Simulation summary

According to r²SCAN, Ti5Sb3P in P63/mcm has a mean Bader charge (Ti) of 1.16 e, a mean Bader charge (Sb) of -1.45 e and a mean Bader charge (P) of -1.46 e.
At the vdW-DF2 level, SnGeSe4 in C2 (remark: doubtful: it relaxed to a cell whose proportions differ from the given one's by over 8%) shows a lowest optical phonon at the zone centre (negative if imaginary) of 26.07 cm⁻¹.
According to r²SCAN, intermetallic ZrNbIn2 in P4/mmm has a mean Bader basin volume (Zr) of 16.4 Å³, a mean Bader basin volume (Nb) of 20.1 Å³ and a mean Bader basin volume (In) of 22.9 Å³.
According to r²SCAN, calcium ferrite-type CaAl2O4 (001) has a surface energy of 1.7 J/m².
At the r²SCAN level, LaY5S6 (lanthanum yttrium sulfide) in C2/m shows a bulk modulus of 97 GPa.
According to r²SCAN, intermetallic Ti3Bi (100) in Pm-3n (top layer half a layer of Ti, then Ti2Bi) has a moment within spheres of topmost atoms (Ti) of 1.29 μB.
According to r²SCAN, intermetallic V2RhPd in P4/mmm has a plasma frequency of 5.46 eV, a rms Fermi velocity of 4.41 ×10⁵ m/s, a resistivity times mean free path of 8.03 ×10⁻¹⁶ Ω m², a lowest plasma frequency of 4.89 eV, a highest plasma frequency of 6.44 eV and a resistivity times mean free path along best axis of 5.86 ×10⁻¹⁶ Ω m².
At the r2SCAN+rVV10 level, a-Ge–Te–Se (40 at.% Ge, 32 at.% Te and 28 at.% Se) (remark: a learned potential made the glass) shows a density of 4.982 g/cm³, a Young's modulus of 23.355 GPa, a mean coordination of 2.790, a mean bond length of 2.553 Å and a formation energy of -0.049 eV/atom.
According to r2SCAN+U, CuPd2O5 (copper palladium oxide) in C2/c has a site moments (Cu) of 0.62 μB.
According to B1WC, C5H6O2 in P21/c (external pressure of 3 GPa) has a calculated band gap of 3.8 eV.
At the r2SCAN with HSE06 band edges level, N_O in NaBa3TaO6 (sodium barium tantalum oxide) in R-3c (remark: further charges may be stable) shows a zero phonon line (electron capture at charge 0) of 2.76 eV, a relaxation energy (electron capture at charge 0) of 1.18 eV, a mean phonon energy (electron capture at charge 0) of 44 meV, a lower bound on the Huang Rhys factor (electron capture at charge 0) of 26.7, a classical barrier to nonradiative capture (electron capture at charge 0) of 0.53 eV and an emission peak if radiative (electron capture at charge 0) of 1.58 eV.
According to PBEsol, intermetallic NbGa in I41/amd has a density of states within about 0.2 eV of the Fermi level of 0.290 states/eV per atom.
According to r²SCAN, SrRuTeO6 in P312 (remark: without LO-TO splitting) has a top optical phonon of 672 cm⁻¹.
According to r²SCAN, Ag5AuF8 (silver gold fluoride) in I-4 has a mean on site force constant (Ag) of 55 N/m, a mean on site force constant (Au) of 489 N/m and a mean on site force constant (F) of 83 N/m.
At the r²SCAN level, intermetallic ScZrGa in I4mm shows a mean Bader charge (Sc) of 1.25 e, a mean Bader charge (Zr) of 0.10 e and a mean Bader charge (Ga) of -1.35 e.
According to r2SCAN and r2SCAN+rVV10, CaSb2S4 in C2 has a largest Pockels coefficient of 4.44 pm/V, a largest n3r of 77.3 pm/V and a largest n3r over the permittivity along the field of 3.40 pm/V.
According to PBEsol+DMFT, intermetallic Fe3Co2Pt4 (001) in C2/m (15.0-Å-thick slab) has a largest lasting moment of a d shell in the paramagnet of 2.894 μB and a largest instantaneous moment of a d shell of 3.021 μB.
According to r²SCAN, K3LiSi4 (potassium lithium silicide) in Pnma has a highest phonon frequency of 499 cm-1, a highest longitudinal phonon frequency at gamma of 498 cm-1, a mean phonon frequency of 193 cm-1, a Debye temperature of the mean phonon frequency of 371 K, a widest phonon gap of 79 cm-1 and a zero point energy of 36.0 meV/atom.
According to r²SCAN, intermetallic Nb2In5 in P4/mbm has a volume of 22 Å³ per atom.
At the r²SCAN level, intermetallic BaPdPtZn in R3m shows a nearest neighbours (Pt–Zn) of 2.60 Å, a nearest neighbours (Pd–Zn) of 2.63 Å and a nearest neighbours (Ba–Pd) of 3.17 Å.
At the PET-OMat-S (machine-learned potential) level, intermetallic Ag7Zn3 in C2/m shows a lowest optical phonon at the zone centre (negative if imaginary) of 35.31 cm⁻¹.
At the r2SCAN with HSE06 band edges level, Si_N in germanium nitride in P31c (6c position, (x, y, z) = (0.0, 0.68, 0.04)) shows a transition level above valence band (+1/0) of 2.08 eV, a transition level below conduction band (+1/0) of 1.72 eV, a transition level above valence band (0/-1) of 2.24 eV and a transition level below conduction band (0/-1) of 1.56 eV.
According to r²SCAN, V3CrIn2C2 (vanadium chromium indium carbide) in P3m1 has a volume of 13 Å³ per atom.
At the r2SCAN+SOC level, Ti2NbGe6 in C222 shows an energy of formation of -0.4 eV per atom.
According to r2SCAN+U, SrEuMnO4 in I4mm has an absorption of a small sphere in water (400 to 700 nm) of 7.4 μm²/μm³ and an absorption of a small sphere in water (700 to 1350 nm) of 16 μm²/μm³.
At the r2SCAN+U level, Mg4W2O9 (magnesium tungsten oxide) in C2/c shows an other spins edge below the valence band top of 2.67 eV and an other spins edge above the conduction band bottom of 0.40 eV.
At the r²SCAN level, intermetallic Pt15AlSn4 in P4/mmm shows a plasma frequency of 1.98 eV, a rms Fermi velocity of 2.78 ×10⁵ m/s, a resistivity times mean free path of 38.0 ×10⁻¹⁶ Ω m², a lowest plasma frequency of 1.01 eV, a highest plasma frequency of 2.31 eV and a resistivity times mean free path along best axis of 27.8 ×10⁻¹⁶ Ω m².
According to r2SCAN+rVV10, Cs2HfI4Br2 in C2/m has a mean Bader basin volume (Cs) of 39.2 Å³, a mean Bader basin volume (Hf) of 13.5 Å³, a mean Bader basin volume (I) of 48.2 Å³ and a mean Bader basin volume (Br) of 38.7 Å³.
At the HSE06 + SOC level, valence-band holes in potassium tetrabromoplatinate(II) in P4/mmm shows a Seebeck coefficient at 900 K (doping 1e+18 per cm³) of 773 μV/K, a Seebeck coefficient at 900 K (doping 1e+19 per cm³) of 575 μV/K, a Seebeck coefficient at 900 K (doping 1e+20 per cm³) of 377 μV/K and a Seebeck coefficient at 900 K (doping 1e+21 per cm³) of 182 μV/K.
At the r2SCAN+rVV10 with HSE06 band edges level, Sb on Te's site in InGeTe3 in P-31m (in the growth that favours it most) (remark: further charges may be stable) shows a formation energy with Fermi level at valence band top (charge +3) of 0.24 eV, a formation energy with Fermi level at valence band top (charge +2) of 0.52 eV, a formation energy with Fermi level at valence band top (charge +1) of 0.59 eV, a formation energy with Fermi level at valence band top (charge 0) of 1.11 eV and a formation energy with Fermi level at valence band top (charge -1) of 1.50 eV.
According to r²SCAN, Sc4AuZn3 in P4/mmm has a shear modulus of 48.5 GPa, a Young's modulus of 123 GPa, a Poisson ratio of 0.27, a density of 6.37 g/cm³, a hydrostatic bulk modulus of 89.1 GPa and a universal anisotropy index of 1.2.
At the r²SCAN level, HfMoSi (hafnium molybdenum silicide) in Pnma shows a states at the Fermi level per eV per atom of its element (Hf 5d) of 0.41, a states at the Fermi level per eV per atom of its element (Mo 4d) of 0.60 and a states at the Fermi level per eV per atom of its element (Si 3p) of 0.080.